| Formula | Symmetry | System | Theory | Result |
|---|---|---|---|---|
| ordered ZnS$_{0.75}$Te$_{0.25}$(11$\bar{2}$0) surface | R3m | slab thickness = 3.9 Å | MACE-MPA-0 (machine-learned potential) | specific surface energy 0.2 J/m^2 |
| BaCaIr$_{2}$Ge$_{6}$ | Amm2 | at a pressure of 6 GPa | r²SCAN+SOC | D(E) averaged from about 0.2 eV below to about 0.2 eV above E$_{F}$ 0.349 states/eV per atom |